Calculated properties

compound, space group, system, method, result
Ru2RhNi2Ga5, No. 166, "+1% uniaxial strain along [0001], other dimensions held", PBEsol+DMFT, max. long-lived d moment (PM state) 0.105 μB; largest equal-time local magnetic moment of any d shell 1.436 μB; mass enhancement m*/m 1.199
Cu3NbTe2Se2, Cmm2, -, r2SCAN+rVV10, root-mean-square displacement of tellurium atoms along a at 298 K 0.091 angstrom; b-axis RMS displacement of Te at 298 K 0.107 angstrom; rms displacement of Te along c at 298 K 0.102 angstrom; root-mean-square displacement of selenium atoms along a at 298 K 0.105 angstrom; b-axis RMS displacement of Se at 298 K 0.096 angstrom; rms displacement of Se along c at 298 K 0.100 angstrom
V5GaC2(103) surface, No. 71, -, r²SCAN, vacuum work function 4.94 eV
Sc3Fe, No. 63, -, r²SCAN, spectral bandwidth of optical hyperbolicity 0.00 eV; CIELAB chroma C*ab 2; L* 79; a* 0.00; CIE 1976 colour parameter b* 2; smallest principal plasma frequency ħω_p 1.27 eV